Simulation summary

r²SCAN gives monoclinic Au11 La1 Sn1 (No. 12) a D(EF) with spin-orbit interaction of 0.30 per eV per atom.
r²SCAN predicts that tetragonal Al6 W1 Zr1 (No. 123) has a D(EF) with spin-orbit interaction of 0.30 per eV per atom and a cohesion energy calculated with SO coupling of 4.67 eV/atom.
r²SCAN gives monoclinic Al8 Au1 Rh2 (No. 12) a D(EF) with spin-orbit interaction of 0.18 per eV per atom.
r²SCAN gives orthorhombic In4 Ir1 Pd1 Sc2 (No. 38) a D(EF) with spin-orbit interaction of 0.51 per eV per atom.
r²SCAN gives orthorhombic Cu1 Sn2 Sr1 (No. 63) a D(EF) with spin-orbit interaction of 0.32 per eV per atom.
r²SCAN gives monoclinic Ir2 Sc3 Si4 (No. 12) a D(EF) with spin-orbit interaction of 0.46 per eV per atom and a cohesion energy calculated with SO coupling of 5.80 eV/atom.
r2SCAN+U predicts that orthorhombic Cu1 F6 Fr1 Ni1 (No. 74) has a D(EF) with spin-orbit interaction of 0.08 per eV per atom.
r²SCAN gives monoclinic Au1 Ni1 Y3 (No. 12) a D(EF) with spin-orbit interaction of 0.94 per eV per atom.
r²SCAN gives orthorhombic Bi1 Nb5 (No. 65) a D(EF) with spin-orbit interaction of 0.76 per eV per atom.
r²SCAN gives tetragonal Al2 Co1 Fe1 Ir2 Ti2 (No. 115) a D(EF) with spin-orbit interaction of 0.15 per eV per atom and a cohesion energy calculated with SO coupling of 5.65 eV/atom.
r²SCAN predicts that rhombohedral Ca3 N8 Ta3 Zr1 (No. 166) has a D(EF) with spin-orbit interaction of 0.15 per eV per atom and a cohesion energy calculated with SO coupling of 6.29 eV/atom.
r²SCAN gives ThCo2P2 (P4/nmm) a D(EF) with spin-orbit interaction of 0.29 per eV per atom.
r²SCAN predicts that ZrPt4Zn3 (Pmma) has a D(EF) with spin-orbit interaction of 0.22 per eV per atom and a cohesion energy calculated with SO coupling of 4.57 eV/atom.
r²SCAN predicts that tetragonal Au3 Ge4 La2 Sc1 (No. 115) has a D(EF) with spin-orbit interaction of 0.21 per eV per atom.
r²SCAN gives Hf2Rh3Ir3 (Pmmm) a D(EF) with spin-orbit interaction of 0.71 per eV per atom and a cohesion energy calculated with SO coupling of 6.69 eV/atom.
r²SCAN predicts that tetragonal Ir3 Mn1 P4 Y2 (No. 115) has a D(EF) with spin-orbit interaction of 0.32 per eV per atom and a cohesion energy calculated with SO coupling of 5.47 eV/atom.
r2SCAN+rVV10 predicts that 1T-tantalum diselenide has a D(EF) with spin-orbit interaction of 0.54 per eV per atom.
r²SCAN predicts that cubic Co1 Rh1 Sn1 Ti1 (No. 216) has a D(EF) with spin-orbit interaction of 0.18 per eV per atom.
r2SCAN+rVV10 gives monoclinic Bi1 Se2 Si1 Y4 (No. 10) a D(EF) with spin-orbit interaction of 0.25 per eV per atom.
r²SCAN gives tetragonal Bi1 Ca2 Pd9 (No. 123) a D(EF) with spin-orbit interaction of 0.64 per eV per atom.
r²SCAN predicts that cubic Hf3 N4 Sc1 (No. 221) has a D(EF) with spin-orbit interaction of 0.26 per eV per atom and a cohesion energy calculated with SO coupling of 7.16 eV/atom.
r²SCAN predicts that rhombohedral Ag1 O6 Te1 Tl2 (No. 146) has a D(EF) with spin-orbit interaction of 0.22 per eV per atom.
r²SCAN predicts that tetragonal Ir2 Ru1 V3 (No. 123) has a D(EF) with spin-orbit interaction of 0.84 per eV per atom and a cohesion energy calculated with SO coupling of 5.89 eV/atom.
r²SCAN gives tetragonal Fe4 Ni15 Pt1 (No. 123) a D(EF) with spin-orbit interaction of 0.72 per eV per atom and a cohesion energy calculated with SO coupling of 4.72 eV/atom.